Computed values

crystal, symmetry, theory, remark, result
W2Mo4Co3Ru, Amm2, r2SCAN, -, unit cell volume (20 atoms) 282.9 Å³
LiTlHgTe2, C2/m, HSE06, -, unit cell volume (20 atoms) 640.7 Å³
pyrite-type SiN2, -, PET-OMAD-S (machine-learned potential), -, unit cell volume (Z = 4) 87.99 Å³; volume per atom 7.332 Å³
CaCu3B, P4mm, PBEsol, -, unit cell volume 67.91 Å³; number of atoms in the cell 5
Sc3AlN4, Pm-3m, MACE-MPA-0+D3(BJ) (machine-learned potential), -, unit cell volume 84.91 Å³; number of formula units Z 1
MgSc2Te4, R-3m, r2SCAN+rVV10, -, "unit cell volume (hexagonal axes, Z = 3) 607.3 Å³"
TlPt2S3, P-3m1, r2SCAN, -, unit cell volume 268.1 Å³; number of formula units Z 2
Sr2CaAg3Bi4, P-4m2, r2SCAN+rVV10, -, unit cell volume (Z = 1) 296.3 Å³
Sc6RuSe2, P-62m, MS-B86bl, -, unit cell volume (9 atoms) 184.1 Å³
Te-I, -, B3LYP, it relaxed far from the starting structure, unit cell volume 148.0 Å³; number of atoms in the cell 3
NaSi2BO6, C2, r2SCAN, -, unit cell volume 348.0 Å³; number of formula units Z 4
Cd6Te3SSe2, Cm, r2SCAN, -, unit cell volume (Z = 2) 750.3 Å³; volume per atom 31.26 Å³
Ti2GaB, P63/mmc, PBEsol, -, unit cell volume 115.1 Å³; number of formula units Z 2; volume per atom 14.39 Å³
InSbS3, Cmc21, rVV10, -, unit cell volume 495.0 Å³; number of atoms in the cell 20
Cs3Sc2Cl9, R-3c, r2SCAN+rVV10, -, "unit cell volume (hexagonal axes, Z = 6) 2453 Å³"
cubic perovskite PbMoO3, -, PBE, -, unit cell volume 64.85 Å³; number of atoms in the cell 5
Mg2Au3Zn3, Amm2, r2SCAN, -, unit cell volume (Z = 2) 266.8 Å³; volume per atom 16.67 Å³
AgHg2InSe2S2, P1, PBEsol, -, unit cell volume (16 atoms) 421.4 Å³; volume per atom 26.34 Å³
CdHg2ZnTe4, I-4, r2SCAN, -, unit cell volume (16 atoms) 536.5 Å³
Ni3Sn2Sb2, C2/m, SevenNet-0 (machine-learned potential), -, unit cell volume (Z = 2) 260.5 Å³
Ca2PdAu, Amm2, rev-vdW-DF2, -, unit cell volume (Z = 2) 193.8 Å³
Ti, P6/mmm, r2SCAN, -, unit cell volume (3 atoms) 50.94 Å³
δ-MoN, P63mc, r2SCAN+rVV10, -, unit cell volume 159.7 Å³; number of formula units Z 8
PtGe, P63/mmc, r2SCAN, -, unit cell volume (4 atoms) 68.52 Å³